First-principles data

At the r²SCAN level, ThCu2Si2 [I4/mmm] shows a volume of the unit cell of 165.3 Å³, a number of formula units Z of 2 and a volume per atom of 16.53 Å³. According to WC, cubic GaN has a volume of the unit cell of 91.45 Å³ and a number of formula units Z of 4. At the LDA level, orthorhombic Sn₃SbAs₂ [Immm, No. 71] shows a volume of the unit cell of 292.4 Å³ and a number of formula units Z of 2. At the r²SCAN level, tetragonal Nb-Ni-Bi compound Nb₄NiBi₂ [I4/mcm, No. 140] shows a volume of the unit cell (Z = 4) of 556.6 Å³. According to OFR2, YInOSe2 [P4/nmm] has a volume of the unit cell of 207.6 Å³ and a number of formula units Z of 2. At the r²SCAN level, Mo3Ni [Cmmm] shows a volume of the unit cell of 114.8 Å³ and a number of formula units Z of 2. At the HSE03+SOC level, LuNi2Si2 [I4/mmm] shows a volume of the unit cell of 143.6 Å³ and a number of atoms in the cell of 10. At the optB86b-vdW level, monoclinic PdBrF [P2/c, No. 13] shows a volume of the unit cell of 123.4 Å³ and a number of formula units Z of 2. At the r²SCAN level, rhombohedral Ge₅Se₂Te₃ [R-3m, No. 166] shows a volume of the unit cell (hexagonal axes) of 742.9 Å³, a number of formula units Z of 3 and a volume per atom of 24.76 Å³. According to HSE06, rhombohedral LuTlPo₂ [R-3m, No. 166] has a volume of the unit cell (hexagonal axes, Z = 3) of 435.3 Å³. According to PBE+D3(BJ), Zn3In2S6 [P3m1] has a volume of the unit cell (11 atoms) of 234.3 Å³. According to PBEsol, SnGeCO6 [P312] has a volume of the unit cell of 81.29 Å³, a number of formula units Z of 1 and a volume per atom of 9.032 Å³. According to r²SCAN, W2MoCr [Fm-3m] has a volume of the unit cell (Z = 4) of 236.4 Å³. At the r2SCAN+rVV10 level, Mn3Sn [Fm-3m] (remark: not the ground state) shows a volume of the unit cell (16 atoms) of 256.4 Å³. According to PBEsol, orthorhombic Ga₂Sb₂Se₃Te₃ [Imm2, No. 44] has a volume of the unit cell of 509.2 Å³, a number of formula units Z of 2 and a volume per atom of 25.46 Å³. According to r2SCANh, rhombohedral CaHfN₂ (calcium hafnium nitride) [R-3m, No. 166] has a volume of the unit cell (hexagonal axes, Z = 3) of 155.6 Å³.